First-principles data

Within PBEsol+DMFT at 600 K, Sr2Fe2O5 (C2/c) (double counting: following, kelvin: 600) is found to have a magnetic ions' share of the states at the poorer edge of the gap by DMFT, taken as 0 if there is no gap or a wide band sets it of 42 %. Within r²SCAN, Li3TiCl6 (Pmma, #51) is found to have a volume of 20.2 Å³/atom. RbLaO2 (R-3m, #166) was studied in r2SCAN+rVV10, where its density equals 5.46 g/cm³, its energy above competing phases equals -106 meV/atom and its cohesive energy equals 5.56 eV/atom. LuOI (P4/nmm) was studied in HSE06+D3, where its magnetic moment equals 0.00 μB/atom. Within r²SCAN, ThNb2N4 (C2/m, #12) is found to have a density of 8.02 g/cm³, a cohesive energy of 6.76 eV/atom and a states at Fermi level of 0.42 per eV per atom. Within r2SCAN+rVV10, KSc2Se6 (Immm, #71) is found to have a volume of 25.0 Å³/atom. Within r²SCAN, V3S4 (trivanadium tetrasulfide) (P63/m, #176) is found to have a density of 3.62 g/cm³, an energy above competing phases of 47 meV/atom, a cohesive energy of 4.95 eV/atom and a states at Fermi level of 0.18 per eV per atom. Within GGA-PBE, CsPb6 (Fm-3) is found to have a volume of 53.3 Å³/atom.